First-principles data

compound & symmetry & functional & result \\
\hline
NiRhP & P-62m, no. 189 & DFT-r2SCAN & resistivity times mean free path along worst axis 18.6 ×10⁻¹⁶ Ω m² \\
Hf3N & R-3c & DFT-r2SCAN & resistivity times mean free path along worst axis 22.0 ×10⁻¹⁶ Ω m² \\
Pd2Bi & Cmc2_1, no. 36 & DFT-r2SCAN & resistivity times mean free path along worst axis 29.9 ×10⁻¹⁶ Ω m² \\
Y8SnGe3Te4 & R-3m, no. 166 & r2SCAN+rVV10 & resistivity times mean free path along worst axis 124 ×10⁻¹⁶ Ω m² \\
Sr8Ag2N & C2/m, no. 12 & r2SCAN+rVV10 & resistivity times mean free path along worst axis 71.6 ×10⁻¹⁶ Ω m²; spin polarisation of current -18 % \\
HfCoGa2 & I4mm, no. 107 & DFT-r2SCAN & resistivity times mean free path along worst axis 85.7 ×10⁻¹⁶ Ω m² \\
ThNi5 & P6/mmm & DFT-r2SCAN & resistivity times mean free path along worst axis 14.1 ×10⁻¹⁶ Ω m²; spin polarisation of current 10 % \\
Y5Sc2 & C2/c, no. 15 & DFT-r2SCAN & resistivity times mean free path along worst axis 31.4 ×10⁻¹⁶ Ω m²; spin polarisation of current 19 % \\
PdAuBi & Cmcm, no. 63 & DFT-r2SCAN & resistivity times mean free path along worst axis 18.6 ×10⁻¹⁶ Ω m² \\
Rh6Pt & C2/m, no. 12 & DFT-r2SCAN & resistivity times mean free path along worst axis 4.43 ×10⁻¹⁶ Ω m² \\
Hf3Zr2As2 & C2/m, no. 12 & DFT-r2SCAN & resistivity times mean free path along worst axis 26.8 ×10⁻¹⁶ Ω m² \\
Mn4Sb3 & C2/m, no. 12 & DFT-r2SCAN & resistivity times mean free path along worst axis 44.3 ×10⁻¹⁶ Ω m²; spin polarisation of current 22 % \\
ScMnAl & Amm2, no. 38 & DFT-r2SCAN & resistivity times mean free path along worst axis 43.2 ×10⁻¹⁶ Ω m²; spin polarisation of current -3 % \\
Y6Al7 & R-3m, no. 166 & DFT-r2SCAN & resistivity times mean free path along worst axis 31.6 ×10⁻¹⁶ Ω m²; spin polarisation of current -16 % \\
Bi2PtO4 & P4/ncc, no. 130 & DFT-r2SCAN & resistivity times mean free path along worst axis 133 ×10⁻¹⁶ Ω m² \\
Ca2Au3Ga4Al & P-4m2 & DFT-r2SCAN & resistivity times mean free path along worst axis 17.4 ×10⁻¹⁶ Ω m² \\
EuAl & Pmmn, no. 59 & DFT-r2SCAN & resistivity times mean free path along worst axis 55.4 ×10⁻¹⁶ Ω m²; spin polarisation of current 4 % \\
NpOs2Si2 & I4/mmm, no. 139 & DFT-r2SCAN & resistivity times mean free path along worst axis 19.3 ×10⁻¹⁶ Ω m²; spin polarisation of current -9 % \\
Mg2AgGa2 & P4/mbm & DFT-r2SCAN & resistivity times mean free path along worst axis 15.9 ×10⁻¹⁶ Ω m² \\
CaMg3Cu8 & R3m, no. 160 & DFT-r2SCAN & resistivity times mean free path along worst axis 13.5 ×10⁻¹⁶ Ω m² \\
YNiRhSi2 & I-4m2 & DFT-r2SCAN & resistivity times mean free path along worst axis 24.4 ×10⁻¹⁶ Ω m² \\
NiTeSe2 & R-3m, no. 166 & DFT-r2SCAN & resistivity times mean free path along worst axis 51.6 ×10⁻¹⁶ Ω m² \\
Y6Ge3TeS2 & C2/m & r2SCAN+rVV10 & resistivity times mean free path along worst axis 74.9 ×10⁻¹⁶ Ω m² \\
Ca3PtSi3 & C2/m, no. 12 & DFT-r2SCAN & resistivity times mean free path along worst axis 55.0 ×10⁻¹⁶ Ω m² \\
Bi2SbSe4 & C2/m, no. 12 & r2SCAN+rVV10 & resistivity times mean free path along worst axis 119 ×10⁻¹⁶ Ω m² \\
La3Au3Al & C2/m & DFT-r2SCAN & resistivity times mean free path along worst axis 35.1 ×10⁻¹⁶ Ω m² \\
Hf6ON & P-31c, no. 163 & DFT-r2SCAN & resistivity times mean free path along worst axis 32.4 ×10⁻¹⁶ Ω m² \\
Sc3Sb2P & Fddd, no. 70 & DFT-r2SCAN & resistivity times mean free path along worst axis 46.6 ×10⁻¹⁶ Ω m² \\
Ca2Ir2ZnSn3 & Cm, no. 8 & DFT-r2SCAN & resistivity times mean free path along worst axis 27.1 ×10⁻¹⁶ Ω m² \\
Ba2Mg3In2 & C2/m, no. 12 & DFT-r2SCAN & resistivity times mean free path along worst axis 47.9 ×10⁻¹⁶ Ω m²; spin polarisation of current 12 % \\
ZnC & P-3m1, no. 164 & r2SCAN+rVV10 & resistivity times mean free path along worst axis 216 ×10⁻¹⁶ Ω m² \\
PdAgSn2 & P-3m1, no. 164 & DFT-r2SCAN & resistivity times mean free path along worst axis 14.9 ×10⁻¹⁶ Ω m² \\